Nd2Co2Al (space group Immm, #71) by r2SCAN meta-GGA → C11 119 GPa, C12 59.0 GPa, C13 47.6 GPa, C22 114 GPa, C23 56.8 GPa, C33 97.7 GPa
cubic double perovskite strontium aluminum niobate, Se-on-Nb substitution (Se_Nb), 1 in 4 by HISS (remark: doubtful) → theoretical largest spacing between adjacent energy levels near the Fermi level 2.070 eV
Ti4VIr3 (space group Pmmm, #47) by r2SCAN meta-GGA → Curie–Weiss θ 115 K
CoAl2Cr3S8 (space group R3m) by HSE06 hybrid DFT → theoretical minimum direct band gap 1.44 eV
IrGe (space group P2_13, #198) by HISS → bulk modulus K 255 GPa
La3YAl8 (space group P3m1) by r2SCAN meta-GGA → spectral width of the indefinite-permittivity range 0.00 eV, mean imaginary dielectric constant ε₂ due to interband transitions at wavelengths of 800 to 2500 nm 43
Au3Sn (space group I4/mmm) by r2SCAN meta-GGA → E_f 0.0 eV atom⁻¹
an amorphous solid of 71.0% B2O3, 20.0% BaO, 9.0% Al2O3 by moles by r2SCAN+rVV10 (remark: a learned potential made the glass) → longitudinal elastic wave speed 4.21 km s⁻¹, shear wave velocity 2.37 km s⁻¹
cubic strontium titanium trioxide (space group Pm-3m, #221), H in an interstitial position (H_i) by DD-RSH-CAM (remark: The perfect crystal gains by a distortion that a defect or a carrier set off in another calculation, so it is probably unstable at 0 K, and these numbers are for the undistorted form) → E_ZPL (hole capture, initial charge 0) 3.80 eV, relaxation energy E_rel (hole capture, initial charge 0) 0.79 eV, mean energy of the phonons coupled to hole capture by a centre of charge 0 97 meV, lower bound on the Huang–Rhys factor S for hole capture in charge state 0 8.2, photoluminescence peak energy for radiative recombination of a valence-band hole with the defect in charge state 0 3.00 eV
BiNiSe (space group P2_13, #198) by r2SCAN meta-GGA → average volume per atom 20 A^3/atom
LiTlCaF6 (space group P42nm) by r2SCAN meta-GGA → me* (DOS) 0.87 m0, 300 K effective density of conduction-band states NC 2e+19 cm⁻³, energy separation between the two lowest conduction bands 0.52 eV, effective mass (holes) 4.1 m0, density of states effective mass of holes 18 m0, effective valence band density of states (300 K) 1.8e+21 cm⁻³
GaAl3 (space group Cmmm) by r2SCAN meta-GGA → average volume per atom 16 A^3/atom
ErCu2In(211) slab (space group Fm-3m, #225) by r2SCAN meta-GGA → surface energy γ 1.4 J/m^2
C16H20N2O (space group C2, #5) by r2SCAN+rVV10 shifted to the HSE06 gap → long-wavelength refractive index 1.68, optical dielectric constant 2.83, n(589 nm) 1.71, birefringence Δn at long wavelengths 0.011, birefringence at a wavelength of 589 nm 0.012, Abbe coefficient 31
vanadium aluminium carbide MAX phase (space group P6_3/mmc, #194) by r2SCAN meta-GGA → ħω_p (r²SCAN) 4.11 eV, 300 K resistivity of 8-nm-wide square nanowires calculated with the r²SCAN functional 22.0 micro-ohm cm, r2SCAN electron-phonon resistivity at 77 K in the Ziman approximation 1.08 micro-ohm cm, Drude relaxation time at 300 K (r2SCAN) 15.6 fs, r2SCAN relative temperature coefficient of the electron-phonon resistivity, d(ln ρ)/dT, at 300 K 0.458 % per K, r2SCAN electrical resistivity anisotropy ratio (max/min) 4.44
Ga2AlP2As (space group Imm2) by SevenNet-0 (machine-learned potential) → lowest ω_opt(Γ) (< 0 if imaginary) 100.7 1/cm
AuGaSTe (space group Cc, #9) by BLYP → E_f -0.4 eV atom⁻¹
barium stannate/barium zirconate heterojunction grown on SrHfO3(001) by a dielectric-dependent hybrid+SOC (remark: this method failed a lab check: barrier for electrons) → electron barrier from BaSnO3 into BaZrO3 2.168 eV
CuCd2GaTe4 (space group I-42m, #121) by r2SCAN+rVV10 → a-axis lattice thermal conductivity at 300 K (r2SCAN, phonon BTE) 4.54 W/m-K, r2SCAN lattice thermal conductivity κL in the b direction at 300 K from the phonon Boltzmann equation 4.54 W/m-K, lattice thermal conductivity along [001] at 300 K obtained by solving the BTE with r2SCAN force constants 3.76 W/m-K, phonon mean free path at 50% cumulative lattice thermal conductivity at 300 K (BTE, r2SCAN) 96.3 nm, average LTC at 300 K excluding isotope scattering, from r2SCAN Boltzmann transport calculations 4.34 W/m-K, τ_4ph⁻¹/τ_tot⁻¹ for heat-carrying modes (r2SCAN-BTE, T = 300 K) 18.9 %
InGa4P4Sb (space group Imm2, #44), +2% biaxial strain in the (001) plane by GFN1-xTB (tight binding) → ΔE vs. the undeformed cell 5.439 meV/atom, half-trace of the in-plane stress tensor (compression negative) 1.779 GPa
SrPd2GeSi (space group P4/nmm, #129) by r2SCAN meta-GGA (remark: metallic, and in good metals electrons carry most of the heat) → bulk/shear modulus ratio 2.78, longitudinal wave speed cL 4.62 km s⁻¹, shear sound velocity 2.28 km s⁻¹, average sound velocity 2.56 km s⁻¹, TD 285 K, minimum lattice contribution to the thermal conductivity 0.71 W/m-K
Mg5MnO6 (space group C2/m, #12) by r2SCAN+U → C44 109 GPa, C55 109 GPa, C66 124 GPa, C15 20.9 GPa, C25 -20.4 GPa, C35 -0.3 GPa
BaSnSb2S6 (space group Pmn2_1, #31) by r2SCAN meta-GGA → total magnetic moment per atom 0.0 μB per atom
Ca2SbH (space group P4/nmm, #129) by r2SCAN meta-GGA → modulus of rigidity (G) 34 GPa, modulus of elasticity in tension 81 GPa
Co2Rh2IrPt2 (space group C2/m, #12) by r2SCAN meta-GGA → Co 3d projected DOS at the Fermi level (states/eV per Co atom) 0.94, Rh 4d projected DOS at the Fermi level (states/eV per Rh atom) 1.12, Ir 5d projected DOS at the Fermi level (states/eV per Ir atom) 1.24, Pt 5d projected DOS at the Fermi level (states/eV per Pt atom) 0.87
H4MnO2Br2 (space group C2/m, #12), Te-on-Br substitution (Te_Br), 1 in 8 by MS1 (remark: not the ground state; doubtful: it includes the strain energy of another functional's geometry) → substitution energy 2.4 eV
TiTaZn2 (space group P4/mmm, #123) by r2SCAN meta-GGA → electric field gradient Vzz at Ti 1.82 ×10²¹ V/m², titanium electric field gradient (EFG) asymmetry parameter 0.00, size of the Ti NMR quadrupolar coupling CQ 10.8 MHz, highest ν_NQR(Ti) 2.32 MHz, electric field gradient Vzz at Ta 20.1 ×10²¹ V/m², tantalum electric field gradient (EFG) asymmetry parameter 0.00
Y2Ni4AlGe3 (space group P-4m2, #115), -1.5% uniaxial strain along [100] by DFT (PBEsol) → average volume per atom 15 A^3/atom
CrTa3N6 (space group Ia-3) by r2SCAN meta-GGA → E_f -1.2 eV atom⁻¹
Ag2CrO4 (space group Pnma) by HSE06 hybrid DFT → total magnetic moment per atom 0.0 μB per atom
Mg2Rh5GaB2 (space group P4/mbm) by r2SCAN meta-GGA → 1D u_rms(Mg) at 298 K 0.085 Å, 1D u_rms(Rh) at 298 K 0.062 Å, 1D u_rms(Ga) at 298 K 0.064 Å, 1D u_rms(B) at 298 K 0.074 Å
Na2CeCl6 (space group R-3, #148) by r2SCAN+rVV10 → energy above the hull (EAH) 13 meV/atom, E_coh 3.83 eV atom⁻¹, ρ 2.70 g cm⁻³